At the Boltzmann equation in r²SCAN, with Ge's mass set to 28.1 level, Cu2GeO3 (Cmc21) (temperature: 300, mass of: Ge, mass: 28.1) shows a wave-like tunneling fraction of the lattice thermal conductivity at room temperature from the Boltzmann transport equation in r2SCAN with the mass of one element altered of 15.33 %, a Γ$_{4ph}$/Γ$_{total}$ of heat-carrying phonons at room temperature (r2SCAN, BTE, mass of one element changed) of 21.9 %, a κ-weighted median phonon MFP at room temperature with mass substitution on one element (Boltzmann transport, r2SCAN meta-GGA) of 4.2 nm, a κ$_L$ along a at room temperature (BTE, r2SCAN, one element's mass modified) of 2.91 W m-1 K-1, a b-axis lattice thermal conductivity at room temperature (BTE, r2SCAN) with the atomic mass of one element changed of 1.91 W m-1 K-1 and a r²SCAN Boltzmann transport lattice thermal conductivity κ$_{lat}$ along c at room temperature with an artificial mass for one element of 2.17 W m-1 K-1.
At the Boltzmann equation in r²SCAN, with Li's mass set to 23 level, γ-LiBO$_2$ (temperature: 300, mass of: Li, mass: 23.0) shows a wave-like tunneling fraction of the lattice thermal conductivity at room temperature from the Boltzmann transport equation in r2SCAN with the mass of one element altered of 2.61 %, a Γ$_{4ph}$/Γ$_{total}$ of heat-carrying phonons at room temperature (r2SCAN, BTE, mass of one element changed) of 4.7 %, a κ-weighted median phonon MFP at room temperature with mass substitution on one element (Boltzmann transport, r2SCAN meta-GGA) of 73.5 nm, a κ$_L$ along a at room temperature (BTE, r2SCAN, one element's mass modified) of 17.80 W m-1 K-1, a b-axis lattice thermal conductivity at room temperature (BTE, r2SCAN) with the atomic mass of one element changed of 17.80 W m-1 K-1 and a r²SCAN Boltzmann transport lattice thermal conductivity κ$_{lat}$ along c at room temperature with an artificial mass for one element of 22.22 W m-1 K-1.